Simulation summary

tetragonal Pd4Cu2AgH3 (space group I4mm), temperature: 300; self-consistent phonons (a learned potential corrected by r²SCAN+rVV10, on DFT's structure as the potential relaxed it when warm); static ω_min in the supercell (SCPH, r2SCAN-corrected ML potential, T = 300 K): 25 cm^-1; lowest cell-doubling ω_static (SCPH, 300 K, r2SCAN-corrected MLP): 25 cm^-1; static ω(Γ) of the lowest optical branch at T = 300 K (SCPH, ML potential corrected to r2SCAN): 46 cm^-1; anharmonicity score σ^A with quantum zero-point fluctuations at 300 K from SCPH using an r2SCAN-corrected machine-learned potential: 0.50; equilibrium volume at 300 K (SCPH, r2SCAN-corrected MLIP): 10.85 A^3/atom; vibrational free energy at 300 K from SCPH with an r2SCAN-corrected potential: 8.3 meV atom⁻¹
trigonal YZr2N3 (space group P-3m1), temperature: 300; self-consistent phonons (a learned potential corrected by r²SCAN, on DFT's structure as the potential relaxed it when warm); static ω_min in the supercell (SCPH, r2SCAN-corrected ML potential, T = 300 K): 89 cm^-1; lowest cell-doubling ω_static (SCPH, 300 K, r2SCAN-corrected MLP): 89 cm^-1; static ω(Γ) of the lowest optical branch at T = 300 K (SCPH, ML potential corrected to r2SCAN): 138 cm^-1; anharmonicity score σ^A with quantum zero-point fluctuations at 300 K from SCPH using an r2SCAN-corrected machine-learned potential: 0.16; equilibrium volume at 300 K (SCPH, r2SCAN-corrected MLIP): 12.89 A^3/atom; vibrational free energy at 300 K from SCPH with an r2SCAN-corrected potential: 34.7 meV atom⁻¹